First-principles data

Sn2STeSe2 (Cm) by rVV10 => unit cell volume 407.5 Å³, number of formula units Z 2
InGaB4N6 (Cm) by DFT-PBEsol => volume of the unit cell (24 atoms) 233.9 Å³
Co8SiGe3 (P-6m2) by DFT-PBEsol => unit cell volume 130.7 Å³, number of formula units Z 1
InAl3P3Bi (P3m1) by LAK => unit cell volume (8 atoms) 201.0 Å³
Lu2Cu3Zn8Al6 (R-3m) by DFT-r2SCAN => conventional cell volume (hexagonal axes, 57 atoms) 864.7 Å³, volume per atom 15.17 Å³
Hf2Ir (P4/mmm) by DFT-PBEsol => cell volume V 110.6 Å³, number of formula units Z 2
Ag2Se (Cmcm) by DFT-r2SCAN => cell volume V 274.6 Å³, number of atoms in the cell 12
ZrIrBi (F-43m) by r2SCAN+D4 => cell volume V (12 atoms) 265.6 Å³, volume per atom 22.13 Å³
In2SbAs (R3m) by PET-OMAD-S (machine-learned potential) => volume of the conventional unit cell (hexagonal axes) 753.0 Å³, number of formula units Z 6
HfWVIrO8 (Pmmm) by MACE-MPA-0 (machine-learned potential) => unit cell volume (12 atoms) 142.0 Å³
Zr3Ni3Sb4 (I-43d) by DFT-r2SCAN => unit cell volume 752.8 Å³, number of formula units Z 4
CdHgSSe (Pmm2) by Stillinger-Weber (force field) => unit cell volume 105.6 Å³, number of formula units Z 1, volume per atom 26.41 Å³
GdMnO4 (I4_1/amd) by DFT-r2SCAN => volume of the conventional unit cell (Z = 4) 323.8 Å³
MgRhB (Pnma) by DFT-r2SCAN => unit cell volume 147.5 Å³, number of atoms in the cell 12, volume per atom 12.29 Å³
NiAs-type TiS by PET-OMat-S (machine-learned potential) => cell volume V 59.11 Å³, number of formula units Z 2
HgMoNiIr (I4/mmm) by DFT-HSE06 => cell volume (16 atoms) 239.0 Å³
TiNbGe2Si2 (C2) by MS-B86bl => unit cell volume (Z = 2) 181.1 Å³
EuTh2MgP4 (R-3m) by DFT-r2SCAN => cell volume (hexagonal axes, 24 atoms) 587.8 Å³
AgH4WNTe4 (I-4) by HSE06+D3 => unit cell volume (22 atoms) 476.9 Å³
ordered PtSi0.75Ge0.25 (Pm) by DFT-r2SCAN => unit cell volume 123.5 Å³, number of atoms in the cell 8, volume per atom 15.44 Å³
BaAg2Te2 (Pnma) by HSE06+D3 => volume of the conventional unit cell 566.2 Å³, number of atoms in the cell 20
K4ZnBiAs (R3m) by DFT-PBE => cell volume V (hexagonal axes, 21 atoms) 878.0 Å³
Ti4Mn2Ga5 (P2/m) by DFT-r2SCAN => volume of the unit cell (Z = 1) 171.4 Å³
La3Zn2In (P4/mmm) by DFT-r2SCAN => unit-cell volume (Z = 1) 167.6 Å³, volume per atom 27.93 Å³
Ca2MnN2 (C2/m) by DFT-r2SCAN (remark: not the ground state; doubtful: the cell isn't fully relaxed) => unit cell volume 309.5 Å³, number of atoms in the cell 20
Sn2SSe3 (P-3m1) by PBE+D3(BJ) => conventional cell volume 296.7 Å³, number of atoms in the cell 12, volume per atom 24.73 Å³
hcp Tl by DFT-PBE => unit cell volume 62.31 Å³, number of atoms in the cell 2
LiScHfO4 (I-4m2) by DFT-HSE06 => unit-cell volume 167.6 Å³, number of atoms in the cell 14
InNiSb (F-43m) by vdW-DF3-opt2 => volume of the conventional unit cell 243.3 Å³, number of formula units Z 4, volume per atom 20.28 Å³
Ag2Se3 (Fdd2) by MACE-MPA-0 (machine-learned potential) => cell volume (Z = 8) 1051 Å³
CaIr2B2 (Fddd) by DFT-r2SCAN => volume of the conventional unit cell 586.0 Å³, number of atoms in the cell 40
rock-salt NbC (Fm-3m) by WC => volume of the unit cell (8 atoms) 88.60 Å³